DFT results

| compound | symmetry | case | theory | remark | result |
|---|---|---|---|---|---|
| CuGaHg2Te4(001) surface | #121 | - | r2SCAN+rVV10 | - | surface energy σ 0.32 J m⁻² |
| CoHfMnNb | #216 | - | r2SCAN | - | net magnetization 0.29 μ_B/atom |
| 2H-niobium diselenide | - | - | r2SCAN+rVV10 | - | a-axis CTE at 300 K 6.6 ×10⁻⁶ K⁻¹; coefficient of linear thermal expansion (CLTE) parallel to b at 300 K 6.6 ×10⁻⁶ K⁻¹; c-axis CTE at 300 K 12.0 ×10⁻⁶ K⁻¹ |
| SrNiAs2 | C2/c | Ge substituting for As (4-fold site), 1 in 16 | PET-OMat-S (machine-learned potential) | - | substitution energy E_sub 0.33 eV |
| H2RbSn | #5 | - | r2SCAN | doubtful | hole conductivity effective mass (directional harmonic mean) 1.338 m₀ |
| film of Mo(110) [Im-3m] on Ta2N(10-10) [P-31m] | - | - | r2SCAN+rVV10 | - | separation work 4.41 J m⁻²; shortest film–substrate distance 2.19 Å; interfacial contact potential 0.381 eV |
| Ca2GaRh | #160 | - | r2SCAN+rVV10 | - | formation enthalpy -0.51 eV atom⁻¹ |
| MnNiRuSi | F-43m | - | r2SCAN | - | average Bader volume of Mn 9.6 Å^3; average Bader volume of Ni 11.5 Å^3; average Bader volume of Ru 16.3 Å^3; average Bader volume of Si 11.8 Å^3 |
| BiCoF6 | #2 | - | r2SCAN+U shifted to the HSE06 gap | - | refractive index in the long-wavelength limit 1.72; ε_∞ 2.95; real refractive index (589 nm) 1.78; static electronic birefringence 0.056; double refraction for 589 nm light 0.078; Abbe number 13 |
| IrRuV2 | #71 | - | r2SCAN | - | magnitude of C_Q(Ru) 21.5 MHz; highest nuclear quadrupole resonance frequency of ruthenium 5.98 MHz |
| CN2O2Tm2 | #164 | holes | r2SCAN + spin-orbit coupling | - | maximum power factor per unit relaxation time (PF/τ) at 300 K 16 ×10¹⁰ W/(m K² s); maximum power factor per unit relaxation time (PF/τ) at 600 K 37 ×10¹⁰ W/(m K² s); maximum power factor per unit relaxation time (PF/τ) at 900 K 51 ×10¹⁰ W/(m K² s) |
| anatase titanium dioxide | #141 | pair made of an Y substitutional on Ti and a Nb substitutional on Ti | HSE06 | the host may rearrange around Nb_Ti–Y_Ti(+2) | (2+/+) CTL above the VBM 0.76 eV; (2+/+) CTL below the CBM 2.89 eV |